Simulation summary

Within r²SCAN, LaMnSi2 (space group Cmcm, no. 63) is found to have an interband contribution to ε2 at 3 eV of 13 and an interband contribution to ε2 at 5 eV of 9.5.

Within r2SCAN with HSE06 band edges, the point defect Cl(O) in monoclinic AlNbO4 (space group C2/m, no. 12) (4i position, fractional coordinates 0.14, 0, 0.03) is found to have a ZPL (h⁺ capture at q = 0) of 4.03 eV, an E_rel (h⁺ capture at q = 0) of 0.59 eV, a ⟨ħω⟩ (h⁺ capture, initial q = 0) of 99 meV, a classical activation barrier to radiationless hole capture at a centre of charge 0 of 5.07 eV, an emission peak energy for radiative hole capture in charge state 0 of 3.44 eV and an emission bandwidth at 300 K for hole capture by a center of charge 0 of 0.58 eV.

NaLiBF5 (space group C2/c, no. 15) was studied in G0W0+BSE, where its exciton binding energy (lowest direct state) equals 2.149 eV, its excitation energy of the lowest-lying bright excitonic state equals 9.923 eV and its 589 nm refractive index with excitonic contributions included equals 1.322.

The point defect Mo(Cr) in CrFeIr2 (space group Pmm2, no. 25) (1 of 8 replaced) was studied in GGA-PBEsol (remark: doubtful: the cells may be in different spin or electronic states, so their differences needn't come from the stated change), where its substitutional energy equals 0.0 eV.

La7PBr12 (space group R-3, no. 148) was studied in G0W0 from HSE06 with spin-orbit coupling, where its signed inversion gap at the G0W0 level (negative when bands are inverted) equals 0.25 eV and its G0W0 class margin equals 0.25 eV.

Within r²SCAN, type-I clathrate Sn is found to have a first-order pressure coefficient of the electronic gap of 80.0 meV/GPa, a calculated band-gap deformation potential dE_g/d ln V of -2.98 eV, a calculated direct band gap deformation potential ∂Eg,dir/∂ln V of -3.02 eV and a bulk modulus (K) of 37.3 GPa. Experiment gives Sn (tetragonal, I41/amd) a bulk modulus of 58 GPa (298 K).

The point defect Li(Ca) in CaWO4 (space group I41/a, no. 88) was studied in r2SCAN with HSE06 band edges, where its FWHM at 300 K of the luminescence from electron capture by a centre of charge 0 equals 0.69 eV.

Within r2SCAN+SOC, B11 TiAg (space group P4/nmm) is found to have an electronic DOS in a window of about ±0.4 eV centered on the Fermi energy of 0.514 states/eV per atom.